Computed values

| Compound | Space group | Theory | Result |
|---|---|---|---|
| monoclinic La4S5O | Cm | MACE-MPA-0 (machine-learned potential) | conventional cell volume 515.5 Å³; number of formula units Z 2 |
| trigonal MgBeSbH | P3m1 | LAK | unit-cell volume 64.21 Å³; number of formula units Z 1 |
| CuGaSn | F-43m | PET-OMAD-S (machine-learned potential) | unit-cell volume 224.2 Å³; number of formula units Z 4 |
| hexagonal HfN | P63/mmc | r²SCAN | cell volume V 185.9 Å³; number of atoms in the cell 16 |
| CrB-type VB | - | r²SCAN | unit cell volume 71.92 Å³; number of atoms in the cell 8; volume per atom 8.989 Å³ |
| trigonal NbWSSe3 | P3m1 | rev-vdW-DF2 | unit-cell volume 124.9 Å³; number of atoms in the cell 6; volume per atom 20.82 Å³ |
| Si5Ge3 | P-43m | r²SCAN | cell volume (8 atoms) 167.8 Å³ |
| monoclinic ReSeBr3 | C2/m | r²SCAN+rVV10 | cell volume V (20 atoms) 510.0 Å³ |